Simulation summary

At the r2SCAN+U level, CrVO$_{3}$ (space group P1, #1) shows an average electron effective mass of 22.00 m₀.
According to r2SCAN meta-GGA, K$_{2}$Cd(SeO$_{3}$)$_{2}$ (space group R-3m, #166) has an average electron effective mass of 0.76 m₀.